Simulation summary

ThOSe in P4/nmm, holes
functional: HSE06+SOC
(S²σ/τ)_max at T = 300 K: 3.8 ×10¹⁰ W/(m K² s)
(S²σ/τ)_max at T = 600 K: 13 ×10¹⁰ W/(m K² s)
(S²σ/τ)_max at T = 900 K: 23 ×10¹⁰ W/(m K² s)

β-copper monoiodide in P-3m1, #164, n-type conduction
functional: HSE06+SOC
(S²σ/τ)_max at T = 300 K: 2.1 ×10¹⁰ W/(m K² s)
(S²σ/τ)_max at T = 600 K: 9.1 ×10¹⁰ W/(m K² s)
(S²σ/τ)_max at T = 900 K: 26 ×10¹⁰ W/(m K² s)

ThRh2 in P63/mmc, electrons
functional: HSE06+SOC
(S²σ/τ)_max at T = 300 K: 0.071 ×10¹⁰ W/(m K² s)
(S²σ/τ)_max at T = 600 K: 0.76 ×10¹⁰ W/(m K² s)
(S²σ/τ)_max at T = 900 K: 2.0 ×10¹⁰ W/(m K² s)

trigonal ZrSn2O6 in P-31m, #162, p-type transport
functional: r2SCAN+SOC
(S²σ/τ)_max at T = 300 K: 36 ×10¹⁰ W/(m K² s)
(S²σ/τ)_max at T = 600 K: 52 ×10¹⁰ W/(m K² s)
(S²σ/τ)_max at T = 900 K: 55 ×10¹⁰ W/(m K² s)

orthorhombic Ca3Ga2As4 in Pnnm, #58, p-type transport
functional: r2SCAN+SOC
remark: The undoped crystal's own electrons and holes change the coefficient by 10 μV/K or more up to 10¹⁸ per cm³ at 600 K and up to 10¹⁹ at 900 K, and the second set's often at heavier doping and lower temperature too. Those values, of which some even have their sign reversed, hang on the gap, and on giving electrons and holes the same relaxation time. r2SCAN usually makes a gap too narrow. HSE06 gives these bands a gap of 0.77 eV
(S²σ/τ)_max at T = 300 K: 3.6 ×10¹⁰ W/(m K² s)
(S²σ/τ)_max at T = 600 K: 11 ×10¹⁰ W/(m K² s)
(S²σ/τ)_max at T = 900 K: 22 ×10¹⁰ W/(m K² s)

Y2Ti2O5Se2 in I4/mmm, holes
functional: HSE06+SOC
(S²σ/τ)_max at T = 300 K: 4.2 ×10¹⁰ W/(m K² s)
(S²σ/τ)_max at T = 600 K: 13 ×10¹⁰ W/(m K² s)
(S²σ/τ)_max at T = 900 K: 25 ×10¹⁰ W/(m K² s)

half-Heusler DyNiSb, n-type conduction
functional: hybrid DFT (HSE06)
(S²σ/τ)_max at T = 300 K: 21 ×10¹⁰ W/(m K² s)
(S²σ/τ)_max at T = 600 K: 53 ×10¹⁰ W/(m K² s)
(S²σ/τ)_max at T = 900 K: 89 ×10¹⁰ W/(m K² s)

rhombohedral BaZn3V2O8(OH)2 in R-3m, #166, n-type conduction
functional: r2SCAN+SOC
(S²σ/τ)_max at T = 300 K: 12 ×10¹⁰ W/(m K² s)
(S²σ/τ)_max at T = 600 K: 12 ×10¹⁰ W/(m K² s)
(S²σ/τ)_max at T = 900 K: 11 ×10¹⁰ W/(m K² s)

ilmenite-type LiNbO3 in R-3, holes
functional: r2SCAN+SOC
(S²σ/τ)_max at T = 300 K: 32 ×10¹⁰ W/(m K² s)
(S²σ/τ)_max at T = 600 K: 41 ×10¹⁰ W/(m K² s)
(S²σ/τ)_max at T = 900 K: 39 ×10¹⁰ W/(m K² s)

β-stannous selenide in Cmcm, #63, n-type conduction
functional: HSE06+SOC
(S²σ/τ)_max at T = 300 K: 13 ×10¹⁰ W/(m K² s)
(S²σ/τ)_max at T = 600 K: 47 ×10¹⁰ W/(m K² s)
(S²σ/τ)_max at T = 900 K: 92 ×10¹⁰ W/(m K² s)

triclinic Ca2Bi2O5 in P-1, #2, p-type transport
functional: hybrid DFT (HSE06)
(S²σ/τ)_max at T = 300 K: 5.7 ×10¹⁰ W/(m K² s)
(S²σ/τ)_max at T = 600 K: 6.7 ×10¹⁰ W/(m K² s)
(S²σ/τ)_max at T = 900 K: 6.3 ×10¹⁰ W/(m K² s)

triclinic LiLa2VO6 in P-1, #2, n-type conduction
functional: HSE06+SOC
remark: The electrons are so heavy that they may hop rather than move in bands, which the calculation assumes
(S²σ/τ)_max at T = 300 K: 5.6 ×10¹⁰ W/(m K² s)
(S²σ/τ)_max at T = 600 K: 5.3 ×10¹⁰ W/(m K² s)
(S²σ/τ)_max at T = 900 K: 4.5 ×10¹⁰ W/(m K² s)

Ca3Si2O7 in Ima2, holes
functional: HSE06+SOC
remark: The holes are so heavy that they may hop rather than move in bands, which the calculation assumes
(S²σ/τ)_max at T = 300 K: 4.8 ×10¹⁰ W/(m K² s)
(S²σ/τ)_max at T = 600 K: 6.6 ×10¹⁰ W/(m K² s)
(S²σ/τ)_max at T = 900 K: 7.4 ×10¹⁰ W/(m K² s)

orthorhombic Ba2YInS5 in Cmc21, #36, n-type conduction
functional: HSE06+SOC
(S²σ/τ)_max at T = 300 K: 3.2 ×10¹⁰ W/(m K² s)
(S²σ/τ)_max at T = 600 K: 11 ×10¹⁰ W/(m K² s)
(S²σ/τ)_max at T = 900 K: 20 ×10¹⁰ W/(m K² s)

orthorhombic zinc monoarsenide (ZnAs) in Pbca, #61, p-type transport
functional: HSE06+SOC
(S²σ/τ)_max at T = 300 K: 5.0 ×10¹⁰ W/(m K² s)
(S²σ/τ)_max at T = 600 K: 14 ×10¹⁰ W/(m K² s)
(S²σ/τ)_max at T = 900 K: 25 ×10¹⁰ W/(m K² s)

monoclinic Sr6SbP3 in P21/m, #11, p-type transport
functional: r2SCAN+SOC
remark: The undoped crystal's own electrons and holes change the coefficient by 10 μV/K or more up to 10¹⁸ per cm³ at 900 K, and the second set's often at heavier doping and lower temperature too. Those values hang on the gap, and on giving electrons and holes the same relaxation time. r2SCAN usually makes a gap too narrow. HSE06 gives these bands a gap of 1.28 eV
(S²σ/τ)_max at T = 300 K: 14 ×10¹⁰ W/(m K² s)
(S²σ/τ)_max at T = 600 K: 22 ×10¹⁰ W/(m K² s)
(S²σ/τ)_max at T = 900 K: 24 ×10¹⁰ W/(m K² s)

monoclinic Ru2As3P in Pm, #6, n-type conduction
functional: HSE06+SOC
(S²σ/τ)_max at T = 300 K: 7.8 ×10¹⁰ W/(m K² s)
(S²σ/τ)_max at T = 600 K: 22 ×10¹⁰ W/(m K² s)
(S²σ/τ)_max at T = 900 K: 48 ×10¹⁰ W/(m K² s)

orthorhombic Ba2PdH4 in Pnma, #62, n-type conduction
functional: r2SCAN+SOC
(S²σ/τ)_max at T = 300 K: 21 ×10¹⁰ W/(m K² s)
(S²σ/τ)_max at T = 600 K: 44 ×10¹⁰ W/(m K² s)
(S²σ/τ)_max at T = 900 K: 57 ×10¹⁰ W/(m K² s)

monoclinic AsSeS in P21, #4, p-type transport
functional: r2SCAN+SOC
remark: The undoped crystal's own electrons and holes change the coefficient by 10 μV/K or more up to 10¹⁸ per cm³ at 900 K, and the second set's often at heavier doping and lower temperature too. Those values hang on the gap, and on giving electrons and holes the same relaxation time. r2SCAN usually makes a gap too narrow. HSE06 gives these bands a gap of 1.90 eV
(S²σ/τ)_max at T = 300 K: 10 ×10¹⁰ W/(m K² s)
(S²σ/τ)_max at T = 600 K: 22 ×10¹⁰ W/(m K² s)
(S²σ/τ)_max at T = 900 K: 29 ×10¹⁰ W/(m K² s)

CsBe2(BO3)F2 in R32, holes
functional: HSE06+SOC
(S²σ/τ)_max at T = 300 K: 14 ×10¹⁰ W/(m K² s)
(S²σ/τ)_max at T = 600 K: 21 ×10¹⁰ W/(m K² s)
(S²σ/τ)_max at T = 900 K: 24 ×10¹⁰ W/(m K² s)

triclinic KSb2(PO4)(SO4)2 in P-1, #2, n-type conduction
functional: r2SCAN+SOC
(S²σ/τ)_max at T = 300 K: 7.3 ×10¹⁰ W/(m K² s)
(S²σ/τ)_max at T = 600 K: 14 ×10¹⁰ W/(m K² s)
(S²σ/τ)_max at T = 900 K: 17 ×10¹⁰ W/(m K² s)

ZrSnF6 in P2/c, holes
functional: r2SCAN+SOC
highest power factor normalised by the relaxation time at 300 K with a Seebeck coefficient of magnitude no less than 100 microvolts per K: 6.9 ×10¹⁰ W/(m K² s)

monoclinic praseodymium pentaphosphide (PrP5) in P21/m, #11, n-type conduction
functional: r2SCAN+SOC
remark: The undoped crystal's own electrons and holes change the coefficient by 10 μV/K or more up to 10¹⁸ per cm³ at 300 K, up to 10¹⁹ at 600 K and up to 10²⁰ at 900 K, and the second set's often at heavier doping and lower temperature too. Those values hang on the gap, and on giving electrons and holes the same relaxation time. r2SCAN usually makes a gap too narrow. In the DFT code and without spin-orbit coupling, HSE06 gives these bands a gap of 0.53 eV
highest power factor normalised by the relaxation time at 600 K with a Seebeck coefficient of magnitude no less than 100 microvolts per K: 9.7 ×10¹⁰ W/(m K² s)

tetragonal BaAg2GeS4 in I-42m, #121, p-type transport
functional: HSE06+SOC
(S²σ/τ)_max at T = 300 K: 4.9 ×10¹⁰ W/(m K² s)
(S²σ/τ)_max at T = 600 K: 14 ×10¹⁰ W/(m K² s)
(S²σ/τ)_max at T = 900 K: 24 ×10¹⁰ W/(m K² s)

Ca(AsF6)2 in P-4m2, electrons
functional: HSE06+SOC
(S²σ/τ)_max at T = 300 K: 3.6 ×10¹⁰ W/(m K² s)
(S²σ/τ)_max at T = 600 K: 9.8 ×10¹⁰ W/(m K² s)
(S²σ/τ)_max at T = 900 K: 17 ×10¹⁰ W/(m K² s)

rhombohedral MgCdSeS in R3m, #160, p-type transport
functional: HSE06+SOC
(S²σ/τ)_max at T = 300 K: 5.7 ×10¹⁰ W/(m K² s)
(S²σ/τ)_max at T = 600 K: 16 ×10¹⁰ W/(m K² s)
(S²σ/τ)_max at T = 900 K: 30 ×10¹⁰ W/(m K² s)

α-moly disilicide, n-type conduction
functional: HSE06+SOC
(S²σ/τ)_max at T = 300 K: 0.00018 ×10¹⁰ W/(m K² s)
(S²σ/τ)_max at T = 600 K: 0.096 ×10¹⁰ W/(m K² s)
(S²σ/τ)_max at T = 900 K: 0.79 ×10¹⁰ W/(m K² s)

Mg2Cd3TeS4 in I-4m2, electrons
functional: HSE06+SOC
(S²σ/τ)_max at T = 300 K: 1.8 ×10¹⁰ W/(m K² s)
(S²σ/τ)_max at T = 600 K: 4.9 ×10¹⁰ W/(m K² s)
(S²σ/τ)_max at T = 900 K: 8.8 ×10¹⁰ W/(m K² s)

triclinic aluminium orthovanadate (AlVO4) in P-1, #2, p-type transport
functional: r2SCAN+SOC
remark: The holes are so heavy that they may hop rather than move in bands, which the calculation assumes
(S²σ/τ)_max at T = 300 K: 5.7 ×10¹⁰ W/(m K² s)

orthorhombic dizinc titanate (Zn2TiO4) in Imma, #74, n-type conduction
functional: HSE06+SOC
highest power factor normalised by the relaxation time at 300 K with a Seebeck coefficient of magnitude no less than 100 microvolts per K: 4.4 ×10¹⁰ W/(m K² s)

monoclinic germanium monophosphide, p-type transport
functional: r2SCAN+SOC
remark: The undoped crystal's own electrons and holes change the coefficient by 10 μV/K or more up to 10¹⁹ per cm³ at 900 K, and the second set's often at heavier doping and lower temperature too. Those values hang on the gap, and on giving electrons and holes the same relaxation time. r2SCAN usually makes a gap too narrow. HSE06 gives these bands a gap of 1.10 eV
(S²σ/τ)_max at T = 300 K: 7.4 ×10¹⁰ W/(m K² s)
(S²σ/τ)_max at T = 600 K: 16 ×10¹⁰ W/(m K² s)
(S²σ/τ)_max at T = 900 K: 24 ×10¹⁰ W/(m K² s)

monoclinic CaCuScTe3 in P21/m, #11, n-type conduction
functional: r2SCAN+SOC
remark: The undoped crystal's own electrons and holes change the coefficient by 10 μV/K or more up to 10¹⁸ per cm³ at 300 K, up to 10¹⁹ at 600 K and up to 10²⁰ at 900 K, and the second set's often at heavier doping and lower temperature too. Those values hang on the gap, and on giving electrons and holes the same relaxation time. r2SCAN usually makes a gap too narrow. HSE06 gives these bands a gap of 0.70 eV
(S²σ/τ)_max at T = 300 K: 5.6 ×10¹⁰ W/(m K² s)
(S²σ/τ)_max at T = 600 K: 11 ×10¹⁰ W/(m K² s)
(S²σ/τ)_max at T = 900 K: 17 ×10¹⁰ W/(m K² s)